Task: estimate the AM05 result for Sc3GaO (space group Pm-3m).
Answer: cell volume V 80.07 Å³, number of atoms in the cell 5 and volume per atom 16.01 Å³

Task: estimate the r2SCAN+D4 result for CaLa (space group P4/mmm).
Answer: cell volume V 79.44 Å³, number of atoms in the cell 2 and volume per atom 39.72 Å³

Task: estimate the DFT-r2SCAN result for MnFeGe2 (space group Amm2).
Answer: cell volume V 2477 Å³, number of atoms in the cell 160 and volume per atom 15.48 Å³

Q: What does HSE06+D3(BJ) give for C36H22Br3N10 (space group P-1)?
A: The cell volume V is 849.9 Å³, the number of atoms in the cell is 71 and the volume per atom is 11.97 Å³.

Q: What does DFT-PBEsol give for GeHfO3 (space group R3m)?
A: The cell volume V (hexagonal axes) is 209.3 Å³ and the number of atoms in the cell is 15.

Task: estimate the rVV10 result for patrónite (VS4).
Answer: cell volume V (40 atoms) 841.9 Å³

Q: What does DFT-PBE give for LiCu3O2 (space group R-3m)?
A: The cell volume V (hexagonal axes, Z = 3) is 238.0 Å³ and the volume per atom is 13.22 Å³.

Task: estimate the DFT-r2SCAN result for HfSeH2 (space group R3m).
Answer: cell volume V (hexagonal axes) 143.6 Å³ and number of atoms in the cell 12

Task: estimate the DFT-PBEsol result for ScNb2B6 (space group P6/mmm).
Answer: cell volume V (9 atoms) 82.74 Å³

Q: What does PBE+U give for RbSrVO3 (space group Cmce)?
A: The cell volume V is 858.7 Å³, the number of formula units Z is 8 and the volume per atom is 17.89 Å³.

Task: estimate the DFT-r2SCAN result for La2Ni3Ge (space group P-6m2).
Answer: cell volume V 120.5 Å³, number of formula units Z 1 and volume per atom 20.09 Å³

Task: estimate the DFT-HSE06 result for sulvanite Cu3NbSe4 (space group P-43m).
Answer: cell volume V (8 atoms) 189.2 Å³

Task: estimate the DFT-r2SCAN result for Ba2Pt4GeSb3 (space group P-4m2).
Answer: cell volume V (Z = 1) 234.8 Å³

Q: What does DFT-r2SCAN give for Tl3AlF6 (space group C2/m)?
A: The cell volume V is 344.0 Å³, the number of formula units Z is 2 and the volume per atom is 17.20 Å³.

Q: What does DFT (LDA) give for WReS2Te2 (space group P-6m2)?
A: The cell volume V is 122.1 Å³, the number of formula units Z is 1 and the volume per atom is 20.35 Å³.

Task: estimate the DFT-PBEsol result for Bi2O2S (space group I4/mmm).
Answer: cell volume V (10 atoms) 173.7 Å³

Task: estimate the PBE+D4 result for Se (space group P3_121).
Answer: cell volume V 73.04 Å³ and number of atoms in the cell 3

Q: What does DFT-r2SCAN give for Tl6Si5 (space group R-3c)?
A: The cell volume V (hexagonal axes, 66 atoms) is 1703 Å³.

Task: estimate the OFR2 result for MgIr2Sn2 (space group P4/nmm).
Answer: cell volume V (Z = 2) 201.1 Å³

Task: estimate the DFT-r2SCAN result for Fe7AlB6 (space group Amm2).
Answer: cell volume V 257.0 Å³ and number of atoms in the cell 28

Q: What does DFT-PBE give for L10 CoPt?
A: The cell volume V is 26.98 Å³ and the number of atoms in the cell is 2.

Q: What does r2SCAN+rVV10 give for cubic SiP2?
A: The cell volume V is 186.6 Å³ and the number of atoms in the cell is 12.

Q: What does MACE-MPA-0 (machine-learned potential) give for LaTaO4 (space group I41/a)?
A: The cell volume V is 347.0 Å³ and the number of formula units Z is 4.

Q: What does DFT-r2SCAN give for Sr2Cu2Ga (space group P-3m1)?
A: The cell volume V is 139.8 Å³ and the number of formula units Z is 1.